DFT results

| Crystal | Space group | Method | Result |
|---|---|---|---|
| Rb2Li2Mg3H3F7 | Immm | r2SCAN+rVV10 | unit cell volume 398.8 Å³; number of formula units Z 2 |
| BSe (boron monoselenide) | Fmm2 | vdW-DF3-opt1 | unit-cell volume 261.5 Å³; number of atoms in the cell 16 |
| TaW2MoC4 | Amm2 | PET-OMat-S (machine-learned potential) | unit cell volume 172.0 Å³; number of formula units Z 2; volume per atom 10.75 Å³ |
| TiPdAuGa | F-43m | DFT (r2SCAN) | unit cell volume 251.7 Å³; number of atoms in the cell 16 |
| Ag4GaIr3(SO4)8 | C2/m | hybrid DFT (HSE06) | unit cell volume 1263 Å³; number of atoms in the cell 96 |
| Ta9As | P4/nmm | r2SCAN+rVV10 | volume of the unit cell 356.2 Å³; number of formula units Z 2 |
| Ta (tantalum) | Pm-3n | AM05 | conventional cell volume 144.6 Å³; number of atoms in the cell 8; volume per atom 18.07 Å³ |
| Nb2Se8I | I422 | MACE-MPA-0 (machine-learned potential) | volume of the conventional unit cell 1260 Å³; number of formula units Z 4; volume per atom 28.64 Å³ |
| KBe2H5 | C2/c | hybrid DFT (HSE06) | conventional cell volume (Z = 4) 357.4 Å³; volume per atom 11.17 Å³ |
| TiB3 | C2/m | DFT (PBEsol) | unit cell volume 133.3 Å³; number of formula units Z 4 |
| GaIn3N4 | P-43m | DFT (r2SCAN) | cell volume V 116.0 Å³; number of formula units Z 1; volume per atom 14.50 Å³ |
| AgInSn | I4mm | DFT (LDA) | volume of the conventional unit cell 130.0 Å³; number of atoms in the cell 6 |
| Cs2AgSbSe4 | P-1 | r2SCAN+rVV10 | volume of the unit cell (16 atoms) 548.0 Å³ |
| TaZnGa2 | P4/mmm | rev-vdW-DF2 | unit cell volume (Z = 1) 61.95 Å³ |
| Sc6FeSb2 | P-62m | DFT (r2SCAN) | volume of the unit cell 199.8 Å³; number of formula units Z 1 |
| Re2SSeTe2 | P3m1 | rVV10 | unit-cell volume 270.4 Å³; number of atoms in the cell 12 |
| SrZnBi2 | I4/mmm | DFT (r2SCAN) | volume of the conventional unit cell (16 atoms) 480.0 Å³ |
| CdHgS2 | Pmc21 | DFT (r2SCAN) | unit cell volume 205.8 Å³; number of atoms in the cell 8 |
| LaTh2PS4 | Pna21 | r2SCAN+rVV10 | unit-cell volume 760.6 Å³; number of formula units Z 4 |
| CaPt(CN)2 | Cmcm | DFT (r2SCAN) | unit cell volume 410.4 Å³; number of formula units Z 4 |
| tetragonal germania | - | DFT (r2SCAN) | unit cell volume (Z = 2) 55.83 Å³ |
| HfBF | P-3m1 | r2SCAN+rVV10 | cell volume 69.48 Å³; number of atoms in the cell 6 |
| Cu3Ga2W2O12 | Pn-3 | r2SCAN+U | cell volume V (Z = 2) 398.2 Å³ |
| La3H2S2 | R-3m | DFT (r2SCAN) | cell volume V (hexagonal axes) 444.6 Å³; number of atoms in the cell 21 |
| LuNiIn2 | Cmcm | DFT (PBEsol) | unit cell volume 310.7 Å³; number of atoms in the cell 16 |
| Sr2PbO4-type cadmium stannate | - | DFT (PBEsol) | volume of the conventional unit cell (14 atoms) 177.0 Å³ |
| SnTe2 (tin ditelluride) | P-3m1 | rVV10 | unit cell volume 98.61 Å³; number of formula units Z 1; volume per atom 32.87 Å³ |
| In3GaTe4 | Cmmm | PET-MAD-S 1.6 (machine-learned potential) | unit cell volume 466.3 Å³; number of atoms in the cell 16 |
| AuInSe2 | Pccm | r2SCAN+rVV10 | cell volume 214.6 Å³; number of atoms in the cell 8 |
| Nb4CrGe3 | I4/mcm | DFT (r2SCAN) | conventional cell volume 514.9 Å³; number of formula units Z 4 |
| Sc2YAlSi4O14 | C2 | DFT (r2SCAN) | unit-cell volume 499.5 Å³; number of formula units Z 2 |
| Ti (titanium) | R-3m | MEAM (force field) | cell volume (hexagonal axes) 158.6 Å³; number of atoms in the cell 9 |